Calculated properties

[r2SCAN+rVV10] CoSb2O3At2 in P-1: energy above hull = 22 meV/atom, density = 6.64 g/cm³, formation energy with spin-orbit coupling = -0.926 eV/atom
[r2SCAN] Li3Tc2O6 in C2/m: energy above hull = 55 meV/atom, cohesive energy = 5.01 eV/atom, density = 4.90 g/cm³
[r2SCAN] Sr2CaUN4 in P2/m: energy above hull = 24 meV/atom, cohesive energy = 5.12 eV/atom, density = 6.50 g/cm³, formation energy with spin-orbit coupling = -1.361 eV/atom
[r2SCAN+rVV10] Na3PaPu3Se8 in R-3m: energy above hull = 18 meV/atom, cohesive energy = 4.59 eV/atom, density = 6.57 g/cm³, formation energy with spin-orbit coupling = -1.712 eV/atom
[r2SCAN+rVV10] C13H16O5 in C2: energy above hull = 227 meV/atom, cohesive energy = 4.77 eV/atom, density = 1.48 g/cm³
[r2SCAN] tin(IV) pyrophosphate (SnP2O7) in P2_1/c: energy above hull = 0.0 meV/atom, cohesive energy = 5.23 eV/atom, density = 3.55 g/cm³, formation energy with spin-orbit coupling = -2.233 eV/atom
[r2SCAN+rVV10] C13H14ClN3O3Pt in P-1: energy above hull = 241 meV/atom, cohesive energy = 4.89 eV/atom, density = 2.40 g/cm³, formation energy with spin-orbit coupling = -0.221 eV/atom
[r2SCAN+rVV10] La7SbP5 in Cmcm: energy above hull = 0.0 meV/atom, cohesive energy = 5.53 eV/atom, density = 5.40 g/cm³, formation energy with spin-orbit coupling = -1.674 eV/atom
[r2SCAN+U] KMnInF6 in P-31c: energy above hull = 25 meV/atom, density = 3.50 g/cm³
[r2SCAN+rVV10] C7H12Cl3NO4S in P-1: energy above hull = 217 meV/atom, cohesive energy = 4.23 eV/atom, density = 1.69 g/cm³
[r2SCAN] LiZnF4 in P2_1/c: energy above hull = 24 meV/atom, cohesive energy = 3.43 eV/atom, density = 3.86 g/cm³
[r2SCAN+rVV10] Cd3Zn2TeSe4 in Imm2: energy above hull = 29 meV/atom, cohesive energy = 2.76 eV/atom, density = 5.64 g/cm³, formation energy with spin-orbit coupling = -0.693 eV/atom